Q: What does r2SCAN+U give for MgV3O8 [P21/c]?
A: The magnetic moment is 1.00 μB/formula unit.

Q: What does DFT (PBE) give for Cl6CrCu2Na [R-3]?
A: The magnetic moment is 3.0 μB per formula unit.

Task: estimate the MS2 result for L12-ordered CoPt3.
Answer: total magnetic moment 2.7 μB/formula unit

Task: estimate the r2SCAN+D4 result for AsCl5 [P-43m].
Answer: magnetic moment 0.00 μB/formula unit

Q: What does r2SCAN meta-GGA give for AgNa2O2Rb [Pnnm]?
A: The total spin moment is 0.00 μB/formula unit.

Task: estimate the optB86b-vdW result for BiTeY [P4/nmm].
Answer: total spin moment 0.00 μB per formula unit

Q: What does vdW-DF-cx give for lanthanum oxyhydride [Pnma]?
A: The magnetic moment per formula unit is 0.00 μB.

Task: estimate the r2SCAN meta-GGA result for Li2FeAlO4 [Pmn21].
Answer: magnetic moment per formula unit 0.00 μB

Task: estimate the DFT (PBEsol) result for ZrTaC2 [R-3m].
Answer: total spin moment per formula unit 0.00 μB

Q: What does PBEsol0 give for CrKS7Sb2 [C2] (remark: another spin order may be lower)?
A: The net moment per formula unit is 3.00 μB.

Task: estimate the r2SCAN meta-GGA result for Hf3InN [Cmcm].
Answer: total spin moment 0.00 μB per formula unit

Q: What does r2SCAN+U give for Tl2AgNiF5 [P4/mmm]?
A: The total magnetic moment per formula unit is 0.00 μB.

Task: estimate the r2SCAN meta-GGA result for Ni4ThY [P4/nmm].
Answer: magnetic moment 0.00 μB per formula unit

Task: estimate the r2SCAN meta-GGA result for UCu4Si2 [Pnnm].
Answer: net magnetic moment 0.00 μB/formula unit

Task: estimate the rVV10+SOC result for HfZrVS6 [R3] (remark: another spin order may be lower).
Answer: magnetic moment 1.00 μB/formula unit

Q: What does r2SCAN+rVV10 give for Cl3CuLi4 [Pm-3m]?
A: The total spin moment is 0.00 μB per formula unit.